First-principles data

* CaIn2ZrO6 (R3): r2SCAN meta-GGA wavenumber of the most intense Raman band 264 cm⁻¹, strongest Raman peak area as % of total spectral area 15, absolute Raman efficiency of the dominant peak 49 ×10⁻⁹ per cm per sr, Raman efficiency summed over all modes 320 ×10⁻⁹ per cm per sr, average electronic permittivity ε<sub>el</sub> 4.15
* GeP2Se6 (R3): r2SCAN+rVV10 and r2SCAN wavenumber of the most intense Raman band 154 cm⁻¹, strongest Raman peak area as % of total spectral area 57, absolute Raman efficiency of the dominant peak 43000 ×10⁻⁹ per cm per sr, Raman efficiency summed over all modes 75000 ×10⁻⁹ per cm per sr, average electronic permittivity ε<sub>el</sub> 9.81
* BaAlSi<sub>5</sub>O<sub>2</sub>N<sub>7</sub> (P1): r2SCAN meta-GGA wavenumber of the most intense Raman band 58 cm⁻¹, strongest Raman peak area as % of total spectral area 18, absolute Raman efficiency of the dominant peak 27 ×10⁻⁹ per cm per sr, Raman efficiency summed over all modes 150 ×10⁻⁹ per cm per sr, average electronic permittivity ε<sub>el</sub> 3.76
* Zn<sub>5</sub>SeS<sub>4</sub> (P3m1): r2SCAN meta-GGA wavenumber of the most intense Raman band 274 cm⁻¹, strongest Raman peak area as % of total spectral area 20, absolute Raman efficiency of the dominant peak 13 ×10⁻⁹ per cm per sr, Raman efficiency summed over all modes 65 ×10⁻⁹ per cm per sr, average electronic permittivity ε<sub>el</sub> 5.57
* Ag<sub>2</sub>HgSI<sub>2</sub> (Cmc2<sub>1</sub>): r2SCAN+rVV10 and r2SCAN wavenumber of the most intense Raman band 286 cm⁻¹, strongest Raman peak area as % of total spectral area 48, absolute Raman efficiency of the dominant peak 2200 ×10⁻⁹ per cm per sr, Raman efficiency summed over all modes 4600 ×10⁻⁹ per cm per sr, average electronic permittivity ε<sub>el</sub> 5.51
* MgTa<sub>2</sub>O<sub>6</sub> (Pmn2<sub>1</sub>): r2SCAN meta-GGA wavenumber of the most intense Raman band 169 cm⁻¹, strongest Raman peak area as % of total spectral area 16, absolute Raman efficiency of the dominant peak 170 ×10⁻⁹ per cm per sr, Raman efficiency summed over all modes 1100 ×10⁻⁹ per cm per sr, average electronic permittivity ε<sub>el</sub> 4.83
* Ag<sub>2</sub>Ga<sub>2</sub>Te<sub>3</sub>Se (C2): r2SCAN+rVV10 and r2SCAN wavenumber of the most intense Raman band 146 cm⁻¹, strongest Raman peak area as % of total spectral area 46, absolute Raman efficiency of the dominant peak 9300 ×10⁻⁹ per cm per sr, Raman efficiency summed over all modes 20000 ×10⁻⁹ per cm per sr, average electronic permittivity ε<sub>el</sub> 9.43
* C<sub>3</sub>H<sub>8</sub>ON<sub>2</sub> (Fdd2): r2SCAN+rVV10 and r2SCAN wavenumber of the most intense Raman band 3000 cm⁻¹, strongest Raman peak area as % of total spectral area 17, absolute Raman efficiency of the dominant peak 96 ×10⁻⁹ per cm per sr, Raman efficiency summed over all modes 570 ×10⁻⁹ per cm per sr, average electronic permittivity ε<sub>el</sub> 2.35